Calculated properties

CoFO [P4₁2₁2, No. 92], spin-parallel state
functional: DFT-HSE06
remark: doubtful
theoretical band-gap energy: 0.71 eV